At the r2SCAN+rVV10 with HSE06 band edges level, Mo on Se's site in 3R-MoSe2 (R3m) (site 3a at 0 0 0.42) shows a ZPL energy for electron capture by the 0 charge state of 0.73 eV, a dFC (electron capture, initial charge state 0) of 0.11 eV, a mean phonon energy ħω for electron capture at q = 0 of 21 meV, a lower-bound estimate of the Huang–Rhys parameter S for electron trapping in charge state 0 of 5.0, a classical barrier height Eb for radiationless electron capture at defect charge 0 of 0.91 eV and a luminescence band maximum for radiative capture of an electron by the defect with charge 0 of 0.62 eV. At the r2SCAN+rVV10 level, RbHgF3(100) [Pm-3m]/cesium zirconium chloride (100) [Fm-3m] shows an ideal work of separation of 0.42 J/m^2, a shortest interatomic distance across the interface of 2.49 Å and an interface dipole potential of 0.87 eV. According to r2SCAN+U, CsBa2Co2F11 (I-4m2) has a minimum cobalt–fluorine bond distance d_min of 1.90 Å, a minimum barium–fluorine bond distance d_min of 2.76 Å and a minimum cesium–fluorine bond distance d_min of 3.10 Å. According to r2SCAN meta-GGA, PuCu6Al6 (Immm) has an average volume per atom of 14 A^3/atom. According to r2SCAN meta-GGA, SrRhPuO6 (P-31c) has a computed VBM–CBM gap of 0.8 eV. At the DFT (PBEsol) level, Co3SiGe3 (Cm) shows a density of electronic states g(E) within roughly 0.4 eV on either side of the Fermi level of 0.806 states/eV per atom and a max. Γ phonon freq. (computed cell) of 377.0 cm-1. At the r2SCAN meta-GGA level, ScNiPb (P-62m) shows a reflectivity (450 nm) of 55 %, a reflectivity (550 nm) of 52 %, a reflectivity (633 nm) of 50 % and a reflectivity (650 nm) of 51 %. According to r2SCAN-L, OsAl (Pm-3m) has a D_calc of 13.28 g/cm³ and an electronic density of states at the Fermi level N(EF) of 0.66 per eV per atom. Measurements on OsAl (Pm-3m) find a density of 13.288 g/cm³ (X-ray). At the r2SCAN meta-GGA level, Sr3BAsO3 (P63/mmc) shows a D_calc of 4.178 g/cm³, a nearest-neighbor distance averaged over all atoms of 2.062 Å, a lattice parameter a of 5.292 Å, a c-axis length of 13.00 Å and an average distance from the Sr site to its first coordination shell of 2.592 Å. At the r2SCAN+rVV10 level, CsVS2 (C2/c) (at 600 K) shows a phonon thermal conductivity (κph) of 1.1 W/(m·K), a lattice contribution to thermal conductivity in the isotopically pure limit of 1.1 W/(m·K), a polycrystalline lattice thermal conductivity (100 nm grain size) of 1.0 W/(m·K), a lattice contribution to the thermal diffusivity of 0.79 mm²/s, an isochoric heat capacity per unit volume of 1.38 MJ/(m³ K) and a specific-heat-weighted anharmonic phonon linewidth in percent of frequency of 5.6. According to r2SCAN+rVV10, InRhBr6 (C2) has a 5s orbital population per In atom (occupied states) of 1.0, an occupied In 5s band center relative to the valence band maximum of -6.07 eV, a 5p orbital population per In atom (occupied states) of 1.5, a 4d orbital population per Rh atom (occupied states) of 7.8, an occupied Rh 4d band center relative to the valence band maximum of -2.06 eV and a 4p orbital population per Br atom (occupied states) of 5.2. At the r2SCAN with HSE06 band edges level, an Er5Ga3/gallium nitride (0001) Schottky junction (remark: this method failed its lab check; 4f levels left out) shows an n-type barrier height of 0.40 eV and a p-type barrier height of 2.76 eV. According to r2SCAN+U, LiFeGaF6 (P42nm) has an electron effective mass m* of 0.59 m_e. At the HSE06 hybrid DFT level, FeVO3 (R32) shows a net spin moment of 0.0 μB/atom. As measured, FeVO3 (phase not stated) has a saturation moment per atom of 0.03 μB (4.2 K, at 11 kG, weak net moment, vibrating coil magnetometer). At the r2SCAN meta-GGA level, Co(IO3)2 (P21) (at 300 K) shows a cubic anharmonicity of the forces at classical thermal amplitudes as a percentage of the harmonic term of 17, a four-phonon share of heat-carrying phonon scattering in per cent of 9 and a coherence contribution to lattice thermal conductivity in percent of 13. According to r2SCAN+U, CoFeSbO6 (P-31c) has a formation energy per atom of -1.4 eV/atom. At the OFR2 level, C3H3BrO2 (Cmc21) (at 3 GPa) shows a computed direct band gap of 2.926 eV. At the r2SCAN meta-GGA level, NbBO4 (I41/amd) shows a one-dimensional rms displacement of Nb atoms at 298 K of 0.045 Å, a one-dimensional rms displacement of B atoms at 298 K of 0.057 Å and a one-dimensional rms displacement of O atoms at 298 K of 0.063 Å. According to r2SCAN meta-GGA, NaErP2S6 (P-1) has a G of 17.1 GPa, an E-modulus of 43.0 GPa, a Poisson ratio of 0.26, a D_calc of 3.30 g/cm³, a hydrostatic bulk modulus of 29.2 GPa and a Ranganathan–Ostoja-Starzewski anisotropy index of 0.58. At the r2SCAN meta-GGA level, MgBeO2 (I-42d) shows a D_calc of 3.00 g/cm³, an energy relative to the most stable decomposition products of 150 meV atom⁻¹ and an atomisation energy per atom of 5.62 eV/atom. According to r2SCAN+U+rVV10 and HSE06, CoNSe (C2/m) has a band center of the strongest IR absorption of 197 cm-1, an IR intensity of the most intense mode of 161 km/mol, a total IR intensity of 326 km/mol and a maximum polar LO phonon wavenumber of 264 cm-1. At the r2SCAN meta-GGA level, CuCr4VSe8 (F-43m) shows a single-crystal elastic constant C11 of 114 GPa, a single-crystal elastic constant C12 of 62.0 GPa and a single-crystal elastic constant C44 of 37.5 GPa. According to DFT (PBEsol), the (10-12) facet of Zr4SnC3 (P63/mmc) has a specific surface energy of 2.2 J/m^2. At the r2SCAN meta-GGA level, Ca5AgAu4 (P4/mmm) shows a Ca 3d contribution to N(EF) in states per eV per Ca atom of 0.71, an Ag 4d contribution to N(EF) in states per eV per Ag atom of 0.030 and an Au 5d contribution to N(EF) in states per eV per Au atom of 0.049.